DFT results

According to r²SCAN, Cr$_{2}$Ir [Fd$\bar{3}$m] has an average partial charge on chromium by Bader partitioning of 0.51 e and an average partial charge on iridium by Bader partitioning of -1.02 e.
At the PBEsol level, ZrCu$_{6}$Al [P4/mmm] shows a mean density of states in a window of roughly ±0.2 eV centred on E$_{F}$ of 0.572 states/eV per atom.
According to r²SCAN, ZrNbMoIr [F$\bar{4}$3m] has an average partial charge on zirconium by Bader partitioning of 1.52 e, an average partial charge on niobium by Bader partitioning of 1.03 e, an average partial charge on molybdenum by Bader partitioning of -0.51 e and an average partial charge on iridium by Bader partitioning of -2.04 e.
At the PBEsol level, MoGeSi [I4mm] shows an elastic modulus C$_{33}$ of 424.9 GPa, an elastic modulus C$_{44}$ of 175.1 GPa, a Poisson's ratio ν$_{H}$ in the Hill approximation of 0.179, a v$_{L}$ (polycrystal) of 7.303 km/s, an isotropic aggregate V$_{S}$ of 4.565 km/s and a Debye temperature derived from elastic moduli of 620.3 K.
At the r²SCAN with HSE06 band edges level, K on Ba's site in BaIn2O4 [P21/c] (site 4e at 0.08 0.24 0.44) shows a luminescence band width at 300 K for capture of an electron by the defect with charge 0 of 0.58 eV.
At the r²SCAN level, La4Rh3Si [Pmm2] shows an electric field gradient V$_{zz}$ at Si of -1.39 ×10²¹ V/m² and an EFG asymmetry parameter η at the Si site of 0.15.
At the HSE06+D3(BJ) level, a sheet of Sb$_{6}$S$_{4}$Te$_{5}$ [Cm] (2 monolayers) (remark: doubtful) shows a surface electron affinity χ of 4.2 eV.
At the r²SCAN level, Hf4ZnAl [C2/m] shows an absolute value of the nuclear quadrupole coupling constant of aluminum of 2.16 MHz and a highest zero-field quadrupole resonance frequency of the Al nuclei of 0.610 MHz.